Computed values

Hf7Sb2As2 (space group Imm2) by r2SCAN => energy above hull 67 meV/atom, cohesive energy 5.73 eV/atom, states at Fermi level 0.64 per eV per atom, unenhanced Sommerfeld coefficient 16.5 mJ/(mol K²), density 11.87 g/cm³, formation energy with spin-orbit coupling -0.698 eV/atom